Calculated properties

In₂Ga₂S₃Se (Cm), ε_biax = +3% in the (100) plane, all other strains zero by HSE06+D3(BJ) -> lowest zone-center optical phonon frequency (negative if imaginary) 54.08 1/cm
A-site-ordered perovskite YCu₃Co₄O₁₂ by r2SCAN+U -> highest O NQR frequency 2.48 MHz
YScSe₂ (R-3m) by DFT (r2SCAN) -> average QTAIM atomic volume of Y 15.9 Å³, average QTAIM atomic volume of Sc 11.8 Å³, average QTAIM atomic volume of Se 30.3 Å³
CuFeAlO₄ (P2₁) by r2SCAN+U -> ratio of bulk to shear moduli (K/G) 3.72, longitudinal wave speed c_L 7.34 km s⁻¹, sound velocity v_T (shear mode) 3.27 km s⁻¹, Debye velocity 3.69 km s⁻¹, θ_Debye 511 K, minimum lattice thermal conductivity κ_min 1.7 W m⁻¹ K⁻¹
CsK₃Tl₂Br₆ (C2/m) by r2SCAN+rVV10 -> formation energy relative to the convex hull 28 meV per atom, atomization energy per atom 3.05 eV/atom, mass density 4.23 g/cm³, SOC-corrected formation energy -1.592 eV/atom
a-Ge₀.₀₈₃₃Sb₀.₃₃₃₃Te₀.₅₈₃₃ by r2SCAN+rVV10 (remark: a learned potential made the glass; this method failed its lab check; its conductivities tend to be low) -> Allen-Feldman thermal conductivity at 100 K 0.144 W m⁻¹ K⁻¹, Allen-Feldman thermal conductivity at 150 K 0.150 W m⁻¹ K⁻¹, Allen-Feldman thermal conductivity at 200 K 0.152 W m⁻¹ K⁻¹, Allen-Feldman thermal conductivity at 250 K 0.153 W m⁻¹ K⁻¹, Allen-Feldman thermal conductivity at 400 K 0.154 W m⁻¹ K⁻¹, Allen-Feldman thermal conductivity at 500 K 0.155 W m⁻¹ K⁻¹
RuAl (110) on top of polar orthorhombic hafnia-structured HfO₂ (100) by r2SCAN+rVV10 with HSE06 band edges -> Φ_Bn 2.14 eV
Ca₂Co₂Rh₃B₄ (Fmmm) by DFT (r2SCAN) -> cell volume per atom 12.9 Å³ per atom
rhombohedral lanthanum aluminate by DFT (r2SCAN) -> rms displacement of La along c at 298 K 0.063 Å, √⟨u_⊥c²⟩ of La at 298 K 0.063 Å, rms displacement of Al along c at 298 K 0.055 Å, √⟨u_⊥c²⟩ of Al at 298 K 0.055 Å, rms displacement of O along c at 298 K 0.078 Å, √⟨u_⊥c²⟩ of O at 298 K 0.075 Å
spiroffite-type Co₂Te₃O₈, temperature: 300 K by r2SCAN+U -> frequency below which phonons contribute 50% of κ_L in 100 nm grains 50 1/cm, frequency below which phonons contribute 90% of κ_L in 100 nm grains 236 1/cm
Ge₂PtSe₂Te₂ (C2/m), nanosheet, number of layers: 1 by HSE06+D3 -> cleaving energy 0.25 J/m^2
Cu₂AgSnP₇ (P2₁) by phonons at Γ and the response to a field (r2SCAN) -> static dielectric constant used in AMSET 17.0, effective polar phonon frequency in energy units 15 meV
CaAu2O4 (I41/a), temperature: 300 by hybrid DFT (HSE06) -> κ_ph at room temperature along the most thermally conductive direction, from the BTE at the HSE06 level 10.10 W m⁻¹ K⁻¹, κ_L,avg (300 K, isotopically pure, BTE, HSE06) 9.40 W m⁻¹ K⁻¹, four-phonon scattering fraction for heat-carrying phonons at room temperature (BTE, HSE06) 4.6 %, phonon mean free path at 50% cumulative lattice thermal conductivity at room temperature (BTE, HSE06) 58.9 nm, lattice contribution to the a-axis thermal conductivity at room temperature (HSE06 + BTE) 9.02 W m⁻¹ K⁻¹, b-axis lattice thermal conductivity at room temperature (HSE06, phonon BTE) 9.02 W m⁻¹ K⁻¹
K3BiPu3Se8 (R-3m) by r2SCAN+rVV10 -> maximum sphere-projected spin moment 4.66 μB
CaScZn₄ (Pmmm), under biaxial strain of -1% in the (001) plane by r2SCAN+D3(BJ) -> DOS within ~0.2 eV of E_F 0.481 states/eV per atom, ΔE vs. the undeformed cell 1.602 meV per atom, average in-plane stress (tensile positive) -1.445 GPa
VWFe4 (P-3m1) by DFT (r2SCAN) -> cell volume per atom 12.8 Å³ per atom
Hg₃AsSe₄I (P6₃mc) by r2SCAN+rVV10 shifted to the HSE06 gap -> computed optical absorption onset relative to E_g 0.05 eV, direct optical absorption onset E_onset at 10 μm⁻¹ 2.65 eV, α at 589 nm (direct transitions only) 1.6 per μm, maximum theoretical PV efficiency for a 0.5-micrometer-thick absorber (direct absorption only) 20.0 %
Pt₃STeSe₄ (P1) by r2SCAN+D3(BJ) -> DOS within ~0.4 eV of E_F 0.212 states/eV per atom, highest zone-center phonon frequency of the computed cell 294.6 1/cm, mixing energy relative to Pt₃SSe₅ and Pt₃STe₅ in the R3 structure 8.708 meV per atom
NiGaF5 (C2221) by PET-OMat, harmonic, on a structure that the potential relaxed and DFT didn't -> wavenumber of the lowest-lying q = 0 optical phonon computed with an ML potential (negative for an unstable mode) 103 1/cm, MLIP highest zone-center phonon frequency without the non-analytical correction 570 1/cm, lowest phonon frequency at cell-doubling wavevectors from a machine-learning potential (negative if imaginary) 50 1/cm, largest imaginary phonon frequency from a machine-learning potential (given as negative, 0 if none) 0 1/cm, MLIP maximum phonon frequency 588 1/cm, mean phonon frequency ⟨ω⟩ (MLIP) 285 1/cm
Li2Fe2Si4O11 (P-1) by PBEsol+DMFT at 600 K, paramagnetic -> largest instantaneous local magnetic moment along one axis from DMFT 3.89 μB, largest dynamically screened local magnetic moment along a single axis in the paramagnetic phase (DMFT) 3.87 μB, paramagnetic bandgap E_g calculated with DMFT 3.46 eV
TaPtS₅ (Cmcm) by r2SCAN+rVV10 -> Fermi-level DOS including spin-orbit effects 0.19 per eV per atom, binding energy per atom relative to free atoms (SOC included) 4.78 eV/atom
wurtzite-derived zinc silicon nitride, (010)-oriented surface, terminated by N over ZnSi by DFT (r2SCAN) -> energy of filled surface states above the top of the valence band 0.20 eV, E_CBM − E_SS (lowest unoccupied surface state) 0.45 eV, scalar surface stress ½ Tr f (positive if tensile) -1.1 N/m
double perovskite Sr₂LuIrO₆ by DFT (r2SCAN) -> magnitude of the Ir spin magnetic moment with spin-orbit coupling 0.74 μB, net spin moment μ_S from a spin-orbit calculation 1.74 μB per formula unit
cubic LaMg₂ (111) contact on orthorhombic LaFeO₃ (110) by r2SCAN+rVV10 with HSE06 band edges (remark: this method failed a lab check: a barrier's change between two metals on one substrate) -> Φ_Bn 0.880 eV, Φ_Bp 2.78 eV